First-principles data

[r²SCAN] YInAl2N4 (C2/m): volume of the conventional unit cell = 174.5 Å³, number of formula units Z = 2, volume per atom = 10.91 Å³
[MACE-MPA-0 (machine-learned potential)] Zn2SSe (Cm): volume of the conventional unit cell (16 atoms) = 352.2 Å³
[r²SCAN] Cs2KCd3P3 (P-62m): volume of the conventional unit cell = 283.3 Å³, number of atoms in the cell = 9
[PET-OMat-S (machine-learned potential)] TaNb3Ni16Al4 (P-43m): volume of the conventional unit cell (24 atoms) = 298.5 Å³, volume per atom = 12.44 Å³
[r²SCAN] WMo5 (C2/m): volume of the conventional unit cell = 188.3 Å³, number of formula units Z = 2, volume per atom = 15.69 Å³
[PBEsol] RuOs3Si4 (Im-3m): volume of the conventional unit cell = 201.7 Å³, number of atoms in the cell = 16
[r²SCAN] W5TiN6 (P3m1): volume of the conventional unit cell = 140.8 Å³, number of atoms in the cell = 12
[PBE] SrBe3O4 (P-62c): volume of the conventional unit cell = 166.4 Å³, number of formula units Z = 2
[PBEsol] ZrNbPt6 (P4/mmm): volume of the conventional unit cell = 125.6 Å³, number of atoms in the cell = 8
[HSE06] Ba3Sc2O5F2 (I4/mmm): volume of the conventional unit cell (Z = 2) = 396.2 Å³, volume per atom = 16.51 Å³
[HSE06] Mg4ZnCd3In4 (P-43m): volume of the conventional unit cell = 295.7 Å³, number of formula units Z = 1
[r²SCAN] cubic zinc telluride: volume of the conventional unit cell = 226.6 Å³, number of atoms in the cell = 8, volume per atom = 28.33 Å³
[r2SCAN+rVV10] KI4 (P1): volume of the conventional unit cell (5 atoms) = 224.7 Å³
[r²SCAN] ZrNbWN5 (C2/m): volume of the conventional unit cell = 420.2 Å³, number of formula units Z = 4
[GFN1-xTB (tight binding)] B2NAs (Pmn2_1): volume of the conventional unit cell = 76.02 Å³, number of formula units Z = 2
[LDA] VWCr2 (Fm-3m): volume of the conventional unit cell (16 atoms) = 198.7 Å³, volume per atom = 12.42 Å³
[r2SCAN+U+rVV10] FeZrCl6 (P-31c): volume of the conventional unit cell = 400.3 Å³, number of atoms in the cell = 16
[HSE06] KLaGe2O6 (Imm2): volume of the conventional unit cell (20 atoms) = 218.4 Å³
[PBEsol] SnGeSi2O8 (Immm): volume of the conventional unit cell = 223.4 Å³, number of formula units Z = 2, volume per atom = 9.307 Å³
[r²SCAN] Ni4Zn3Ge (I4/mmm): volume of the conventional unit cell (Z = 2) = 187.3 Å³
[HSE06] Cu3Al3SeS5 (P31m): volume of the conventional unit cell = 232.2 Å³, number of formula units Z = 1
[r2SCAN+rVV10] In11C20F17 (P1): volume of the conventional unit cell (Z = 2) = 1405 Å³
[r2SCAN+rVV10] HfCr6Te (P4/mmm): volume of the conventional unit cell = 123.6 Å³, number of atoms in the cell = 8
[r²SCAN] Hg5Se3Te2 (C2/m): volume of the conventional unit cell = 514.7 Å³, number of atoms in the cell = 20, volume per atom = 25.74 Å³